| crystal | space group | theory | result |
|---|---|---|---|
| Zr3C | C2/m | DFT-PBEsol | cell volume (Z = 2) 149.1 Å³ |
| rock salt RbI | - | DFT-PBEsol | volume of the conventional unit cell (8 atoms) 389.0 Å³ |
| Y2TaPt3Si4 | P-4m2 | DFT-r2SCAN | volume of the unit cell 176.5 Å³; number of formula units Z 1; volume per atom 17.65 Å³ |
| Ta3W | P4/mmm | EAM (force field) | unit cell volume (Z = 1) 69.38 Å³; volume per atom 17.34 Å³ |